Calculated properties

crystal & space group & functional & result \\
\hline
monoclinic BaSr3Pt2 & C2/m & r²SCAN+rVV10 & energy above the ground-state hull 44 meV per atom; cohesion energy 4.01 eV/atom; D(E_F) 0.40 per eV per atom; band-structure Sommerfeld coefficient γ_band 5.70 mJ/(mol K²); density ρ 5.55 g/cm^3; E_form (SOC) -0.576 eV/atom \\
rhombohedral Sc2Fe3Al & R-3m & DFT (r2SCAN) & energy above the ground-state hull 14 meV per atom; cohesion energy 4.53 eV/atom; D(E_F) 0.61 per eV per atom; band-structure Sommerfeld coefficient γ_band 8.64 mJ/(mol K²); density ρ 5.14 g/cm^3 \\
cubic ScAgAuAl & F-43m & DFT (r2SCAN) & energy above the ground-state hull 62 meV per atom; cohesion energy 4.03 eV/atom; D(E_F) 0.37 per eV per atom; band-structure Sommerfeld coefficient γ_band 3.52 mJ/(mol K²); density ρ 8.93 g/cm^3; E_form (SOC) -0.573 eV/atom \\
rhombohedral Y8Si3Te4Se & R-3m & r²SCAN+rVV10 & energy above the ground-state hull 0.0 meV per atom; cohesion energy 5.36 eV/atom; D(E_F) 0.27 per eV per atom; band-structure Sommerfeld coefficient γ_band 10.1 mJ/(mol K²); density ρ 5.33 g/cm^3; E_form (SOC) -1.483 eV/atom \\
tetragonal ScFePd6 & P4/mmm & DFT (r2SCAN) & energy above the ground-state hull 13 meV per atom; cohesion energy 4.66 eV/atom; D(E_F) 0.58 per eV per atom; band-structure Sommerfeld coefficient γ_band 10.96 mJ/(mol K²); density ρ 10.2 g/cm^3 \\
cubic Co10GeB3 & Fm-3m & DFT (r2SCAN) & energy above the ground-state hull 61 meV per atom; cohesion energy 5.06 eV/atom; D(E_F) 1.08 per eV per atom; band-structure Sommerfeld coefficient γ_band 35.6 mJ/(mol K²); density ρ 8.36 g/cm^3 \\
orthorhombic Hf2PdPt & Pmn21 & DFT (r2SCAN) & energy above the ground-state hull 7 meV per atom; cohesion energy 6.58 eV/atom; D(E_F) 0.60 per eV per atom; band-structure Sommerfeld coefficient γ_band 5.64 mJ/(mol K²); density ρ 14.74 g/cm^3; E_form (SOC) -0.955 eV/atom \\
hexagonal Pd6Sn2Si & P-62m & DFT (r2SCAN) & energy above the ground-state hull 0.0 meV per atom; cohesion energy 4.59 eV/atom; D(E_F) 0.20 per eV per atom; band-structure Sommerfeld coefficient γ_band 4.23 mJ/(mol K²); density ρ 10.37 g/cm^3; E_form (SOC) -0.611 eV/atom \\
FrCu2F6 & I41/amd & DFT (r2SCAN) & energy above the ground-state hull 0.0 meV per atom; D(E_F) 0.11 per eV per atom; band-structure Sommerfeld coefficient γ_band 2.34 mJ/(mol K²); density ρ 5.72 g/cm^3; E_form (SOC) -2.126 eV/atom \\
orthorhombic Zr4Ru3Ir & Pmmm & DFT (r2SCAN) & energy above the ground-state hull 27 meV per atom; cohesion energy 6.85 eV/atom; D(E_F) 0.46 per eV per atom; band-structure Sommerfeld coefficient γ_band 8.64 mJ/(mol K²); density ρ 10.25 g/cm^3; E_form (SOC) -0.754 eV/atom \\
monoclinic LiV2Br8 & C2/m & r²SCAN+U+rVV10 & energy above the ground-state hull 108 meV per atom; D(E_F) 0.29 per eV per atom; band-structure Sommerfeld coefficient γ_band 7.6 mJ/(mol K²); density ρ 3.67 g/cm^3 \\
hexagonal Sr2Pt7In12 & P-6 & DFT (r2SCAN) & energy above the ground-state hull 31 meV per atom; cohesion energy 4.11 eV/atom; D(E_F) 0.32 per eV per atom; band-structure Sommerfeld coefficient γ_band 15.5 mJ/(mol K²); density ρ 10.64 g/cm^3; E_form (SOC) -0.646 eV/atom \\
orthorhombic NiPd2Pt7Sb2 & Cmmm & DFT (r2SCAN) & energy above the ground-state hull 83 meV per atom; cohesion energy 4.97 eV/atom; D(E_F) 0.70 per eV per atom; band-structure Sommerfeld coefficient γ_band 19.8 mJ/(mol K²); density ρ 16.05 g/cm^3; E_form (SOC) -0.143 eV/atom \\
trigonal LaSiBr & P-3m1 & r²SCAN+rVV10 & energy above the ground-state hull 0.0 meV per atom; cohesion energy 5.00 eV/atom; D(E_F) 0.28 per eV per atom; band-structure Sommerfeld coefficient γ_band 1.98 mJ/(mol K²); density ρ 4.97 g/cm^3 \\
monoclinic CaEu2NbO6 & P21/c & DFT (r2SCAN) & energy above the ground-state hull 0.0 meV per atom; cohesion energy 6.27 eV/atom; D(E_F) 1.04 per eV per atom; band-structure Sommerfeld coefficient γ_band 24.5 mJ/(mol K²); density ρ 6.49 g/cm^3 \\
NiPdTe6 & R-3 & r²SCAN+rVV10 & energy above the ground-state hull 98 meV per atom; cohesion energy 3.17 eV/atom; D(E_F) 0.40 per eV per atom; band-structure Sommerfeld coefficient γ_band 7.52 mJ/(mol K²); density ρ 7.84 g/cm^3; E_form (SOC) -0.126 eV/atom \\